[r²SCAN+rVV10] MoN (11-20)/Nb₂O₅ (100) (remark: this method failed a lab check: work of separation): work of interfacial separation = 2.47 J/m^2
[r²SCAN+rVV10] Fd-3m NdPt2(111) on Fm-3m Cu(111), fit 4: work of interfacial separation = 2.96 J/m^2, shortest interatomic distance across the interface = 2.44 Å, work function of NdPt₂ minus that of Cu = -0.793 eV
[r²SCAN+rVV10] IrAs₃ (100)/PrOCl (001): work of interfacial separation = 0.35 J/m^2, shortest interatomic distance across the interface = 3.28 Å, interface dipole = -0.28 eV
[r²SCAN+rVV10] PtIn₂ (111)/ScN (100) (remark: this method failed a lab check: work of separation): work of interfacial separation = 0.82 J/m^2
[r²SCAN+rVV10] Pt₃Te₄ (0001)/PdCoO₂ (01-12): work of interfacial separation = 0.847 J/m^2, shortest interatomic distance across the interface = 2.51 Å, work function of Pt₃Te₄ minus that of PdCoO₂ = -0.312 eV
[r²SCAN+rVV10] Im-3m Na(110) on Fm-3m DyH2(110): work of interfacial separation = 0.761 J/m^2, shortest interatomic distance across the interface = 2.29 Å, work function of Na minus that of DyH₂ = 1.10 eV
[r²SCAN+rVV10] film of Au (001) on TaN-terminated Ta₂N (−12−11) (ε-Fe2N structure): work of separation (WoS) = 3.53 J/m^2, W_ad (capped at 2γ_metal) = 2.79 J/m^2, contact angle θ = 0 degrees, interfacial distance = 2.06 Å
[r²SCAN+rVV10] Pt (111)/TaTe₄ (110), lattice match 4: work of interfacial separation = 1.40 J/m^2, shortest interatomic distance across the interface = 2.54 Å, work function of Pt minus that of TaTe₄ = 1.98 eV
[r²SCAN+rVV10] CaF₂ (111)/Ca₂ZnN₂ (110): work of interfacial separation = 0.65 J/m^2, shortest interatomic distance across the interface = 2.33 Å, interface dipole = -0.01 eV
[r²SCAN+rVV10] SrPd₂ (100)/InGa₃N₄ (010) [wurtzite (11-20)] (remark: this method failed a lab check: work of separation): work of interfacial separation = 2.07 J/m^2
[r²SCAN+rVV10] Sn (101)/TiSi₂ (010) [Cmcm], lattice match 3: work of interfacial separation = 1.93 J/m^2, shortest interatomic distance across the interface = 2.74 Å, work function of Sn minus that of TiSi₂ = 0.617 eV
[r²SCAN+rVV10] Cmcm Nb2B3(010) on Im-3m Ta(110): work of interfacial separation = 4.38 J/m^2, shortest interatomic distance across the interface = 2.68 Å, work function of Nb₂B₃ minus that of Ta = -0.774 eV
[r²SCAN+rVV10] SiS₂ (110)/CdCN₂ (11-20), lattice match 3: work of interfacial separation = 0.224 J/m^2, shortest interatomic distance across the interface = 2.89 Å, interface dipole = -0.442 eV
[r²SCAN+rVV10] SrNbO₃ (010)/PdCoO₂ (0001): work of interfacial separation = 4.11 J/m^2, shortest interatomic distance across the interface = 2.30 Å, work function of SrNbO₃ minus that of PdCoO₂ = -5.45 eV
[r²SCAN+rVV10] I41/a SrZnF4(101) on I-42d CuGaSe2(101): work of interfacial separation = 0.823 J/m^2, shortest interatomic distance across the interface = 1.83 Å, interface dipole = 0.190 eV
[r²SCAN+rVV10] LaGa₂ (0001)/BaF₂ (111), lattice match 2 (remark: this method failed a lab check: work of separation): work of interfacial separation = 0.477 J/m^2
[r²SCAN+rVV10] MgO (100)/BaMgF₄ (010): work of interfacial separation = 0.692 J/m^2, shortest interatomic distance across the interface = 2.03 Å, interface dipole = 0.325 eV
[r²SCAN+rVV10] ThTe (110)/monoclinic MoTe₂ (001): work of interfacial separation = 1.11 J/m^2, shortest interatomic distance across the interface = 3.14 Å, work function of ThTe minus that of MoTe₂ = -2.13 eV
[r²SCAN+rVV10] La₂Si₂O₇ (011)/BiOF (001): work of interfacial separation = 0.58 J/m^2, shortest interatomic distance across the interface = 2.54 Å, interface dipole = -0.88 eV
[r²SCAN+rVV10] Ca₂Si (100)/cubic GeTe (100): work of interfacial separation = 1.15 J/m^2, shortest interatomic distance across the interface = 2.32 Å, interface dipole = -1.86 eV
[r²SCAN+rVV10] KNiF₃ (110)/cubic GaN (110): work of interfacial separation = 1.62 J/m^2, shortest interatomic distance across the interface = 1.89 Å, interface dipole = -0.07 eV
[r²SCAN+rVV10] tetragonal BaTiO₃ (210)/CsBr (110): work of interfacial separation = 0.63 J/m^2, shortest interatomic distance across the interface = 2.51 Å
[r²SCAN+rVV10] SrCN₂ (01-12)/MoSe₂ (0001): work of interfacial separation = 0.340 J/m^2, shortest interatomic distance across the interface = 3.26 Å, interface dipole = -0.394 eV
[r²SCAN+rVV10] Na (110)/LaZn (110), lattice match 2: work of interfacial separation = 0.777 J/m^2, shortest interatomic distance across the interface = 3.26 Å, work function of Na minus that of LaZn = -0.386 eV